Er3CSe2 in Immm, #71
functional: r2SCAN meta-GGA
r2SCAN electron-phonon resistivity at room temperature in the lowest-resistivity direction: 55.54 μΩ·cm

magnesium hafnium nitride MgHf3N4 in Pm-3m, #221
functional: r2SCAN meta-GGA
r2SCAN electron-phonon resistivity at room temperature in the lowest-resistivity direction: 16.17 μΩ·cm
ratio of the largest to the smallest principal resistivity calculated with r2SCAN: 1.00
r2SCAN electron-phonon resistivity at 77 K in the Ziman approximation: 1.96 μΩ·cm
temperature coefficient of resistivity (TCR) due to electron-phonon scattering at room temperature, calculated with r2SCAN: 0.425 % per K
Drude relaxation time at room temperature (r2SCAN): 6.7 fs
plasma energy ħω_p (r2SCAN): 6.70 eV

Zr2SnC MAX phase
functional: r2SCAN meta-GGA
r2SCAN electron-phonon resistivity at room temperature in the lowest-resistivity direction: 14.10 μΩ·cm